We ran r2SCAN meta-GGA on GaGe2SrZn (#119) and found that its bare plasma frequency ωpl is 4.95 eV, its root mean square (RMS) electron velocity on the Fermi surface is 9.03 ×10⁵ m/s, its product of resistivity and mean free path is 19.6 ×10⁻¹⁶ Ω m², its lowest free-carrier plasma energy is 2.81 eV, its largest principal value of ωp is 5.73 eV and its ρλ along the most favorable axis is 15.6 ×10⁻¹⁶ Ω m². We ran r2SCAN meta-GGA on Co2PtSc5 (#140) and found that its bare plasma frequency ωpl is 1.90 eV, its root mean square (RMS) electron velocity on the Fermi surface is 1.87 ×10⁵ m/s, its product of resistivity and mean free path is 28.2 ×10⁻¹⁶ Ω m², its lowest free-carrier plasma energy is 1.60 eV, its largest principal value of ωp is 2.03 eV and its ρλ along the most favorable axis is 25.2 ×10⁻¹⁶ Ω m². When MnPd3Cu4 (I4/mmm) is calculated with r2SCAN meta-GGA, the bare plasma frequency ωpl is 4.51 eV, the root mean square (RMS) electron velocity on the Fermi surface is 4.91 ×10⁵ m/s, the product of resistivity and mean free path is 14.0 ×10⁻¹⁶ Ω m², the lowest free-carrier plasma energy is 4.35 eV, the largest principal value of ωp is 4.58 eV and the ρλ along the most favorable axis is 13.4 ×10⁻¹⁶ Ω m². We ran r2SCAN meta-GGA on AgLaPtY (#216) and found that its bare plasma frequency ωpl is 4.65 eV, its root mean square (RMS) electron velocity on the Fermi surface is 5.55 ×10⁵ m/s and its product of resistivity and mean free path is 13.0 ×10⁻¹⁶ Ω m². When GaNb5Sn2 (#140) is calculated with r2SCAN meta-GGA, the bare plasma frequency ωpl is 2.81 eV, the root mean square (RMS) electron velocity on the Fermi surface is 3.13 ×10⁵ m/s, the product of resistivity and mean free path is 22.0 ×10⁻¹⁶ Ω m², the lowest free-carrier plasma energy is 2.37 eV, the largest principal value of ωp is 3.54 eV and the ρλ along the most favorable axis is 15.8 ×10⁻¹⁶ Ω m². When PSi2Te3Th6 (#12) is calculated with r2SCAN+rVV10, the bare plasma frequency ωpl is 3.03 eV, the root mean square (RMS) electron velocity on the Fermi surface is 4.27 ×10⁵ m/s, the product of resistivity and mean free path is 24.7 ×10⁻¹⁶ Ω m², the lowest free-carrier plasma energy is 1.79 eV, the largest principal value of ωp is 3.54 eV and the ρλ along the most favorable axis is 19.2 ×10⁻¹⁶ Ω m². We ran r2SCAN meta-GGA on Sr2ZnGa3Al4 (P-4m2) and found that its bare plasma frequency ωpl is 4.02 eV, its root mean square (RMS) electron velocity on the Fermi surface is 7.66 ×10⁵ m/s, its product of resistivity and mean free path is 25.7 ×10⁻¹⁶ Ω m², its lowest free-carrier plasma energy is 1.67 eV, its largest principal value of ωp is 4.77 eV and its ρλ along the most favorable axis is 18.7 ×10⁻¹⁶ Ω m². We ran r2SCAN meta-GGA on CuYZr (#63) and found that its bare plasma frequency ωpl is 3.24 eV, its root mean square (RMS) electron velocity on the Fermi surface is 3.51 ×10⁵ m/s, its product of resistivity and mean free path is 18.7 ×10⁻¹⁶ Ω m², its lowest free-carrier plasma energy is 1.91 eV, its largest principal value of ωp is 4.01 eV and its ρλ along the most favorable axis is 13.2 ×10⁻¹⁶ Ω m².